When SrCa2RhO6 in P21/c is calculated with r2SCAN shifted to the HSE06 gap, the static index of refraction (electronic only) is 2.65, the high-frequency relative permittivity is 7.00, the refractive index n (λ = 589 nm) is 3.38, the long-wavelength birefringence is 0.122, the birefringence at 589 nm is 0.405 and the direct-transition absorption onset at α = 1 × 10⁴ cm⁻¹ is 1.65 eV.

When MnNiAl2 in P4/mmm, #123 is calculated with DFT-r2SCAN, the shear modulus μ is 77 GPa and the Young's modulus E is 187 GPa.

When Y12Co6Ni in Im-3, #204 is calculated with DFT-r2SCAN, the electric field gradient (EFG) Vzz at yttrium nuclei is -4.47 ×10²¹ V/m², the electric field gradient asymmetry η at the yttrium nucleus is 0.53, the electric field gradient (EFG) Vzz at cobalt nuclei is 4.77 ×10²¹ V/m², the electric field gradient asymmetry η at the cobalt nucleus is 0.76, the modulus of the cobalt nuclear quadrupole coupling e²Qq/h is 48.5 MHz and the frequency of the uppermost Co NQR line is 9.74 MHz.

When Sr2MgIr2Ga in Ibam, #72 is calculated with DFT-r2SCAN, the bulk resistivity times mean free path along the axis where the product is largest is 99.3 ×10⁻¹⁶ Ω m².

We ran DFT-HSE06 on the (103) facet of Ag3InAl2Se6 in I-4, #82 (terminated by 3 Se over In2Al, from the bulk band edges) and found that its CBM depth below vacuum is 4.48 eV.

We ran DFT-r2SCAN on tetragonal diruthenium trisilicide in P-4c2, #116 and found that its me* (DOS) is 1.6 mₑ, its effective DOS Nc (T = 300 K) is 5.1e+19 cm^-3, its CB1–CB2 separation is 0.13 eV, its hole effective mass is 0.42 mₑ, its density-of-states mass md* for holes is 0.48 mₑ and its Nv at room temperature is 8.3e+18 cm^-3. Measurements on Ru2Si3 (orthorhombic, Pbcn) find a hole mass of 7.5 m_e (derived from temperature dependence of transport, Hall mobility and Seebeck).

We ran r2SCAN+U on CoP2O6 in C2/c (at 300 K) and found that its κ-weighted median phonon group velocity for transport along the least conductive direction is 2.2 km s⁻¹ and its median heat-carrier lifetime in the least thermally conductive direction is 10 ps.

We ran DFT-r2SCAN on Sr6MgRu2O12 in C2/m and found that its formation enthalpy is -2.55 eV atom⁻¹.

We ran r2SCAN with HSE06 band edges on F on Se's site in Mg2Zn3SeS4 in I-4m2 (in the growth that favours it most) and found that its formation energy (EF = Eg/2) is 1.12 eV.

We ran DFT-r2SCAN on VPN3 in Amm2 and found that its average Bader charge of V is 1.95 e, its average Bader charge of P is 3.60 e and its average Bader charge of N is -1.85 e.

We ran HSEsol on LiSr2SiH in P6_3/mmc, #194 and found that its computed min. direct gap is 1.12 eV, its ρ_calc is 3.10 g/cm3 and its signed distance to the hull of all other phases (positive above) is 99 meV/atom.

When Ba7Ga4As9 in Pmmn, #59 is calculated with r2SCAN+rVV10, the bulk modulus B is 43 GPa.

When RbSm2CuS4 in Cmcm, #63 (temp. 600 K) is calculated with DFT-r2SCAN, the 100 × F_cubic/F_harmonic at classical thermal displacements is 29, the 4ph percentage of the scattering rate of heat-carrying modes is 20 and the 100 × κC/(κP + κC) is 16.

When Ta5Nb4Ir in P4/mmm, #123 is calculated with DFT-r2SCAN, the hyperbolic bandwidth is 0.00 eV and the absorptive part ε2 of the interband dielectric function averaged from 800 to 2500 nm is 47.

We ran DFT-r2SCAN on K2CaSi4O10 in P-1, #2 and found that its electric field gradient (EFG) Vzz at calcium nuclei is 3.57 ×10²¹ V/m², its electric field gradient asymmetry η at the calcium nucleus is 0.58, its modulus of the calcium nuclear quadrupole coupling e²Qq/h is 3.52 MHz and its frequency of the uppermost Ca NQR line is 0.728 MHz.

When La3Mg2Ag3In in Amm2, #38 is calculated with DFT-r2SCAN, the superconducting energy gap is 0.29 meV, the superconducting gap spread is 30 %, the London penetration length is 84 nm, the coherence length is 140 nm, the γ (with electron-phonon mass enhancement) is 33 mJ/(K² mol of formula units) and the total DOS at the Fermi level (both spins) is 0.95 per eV per atom.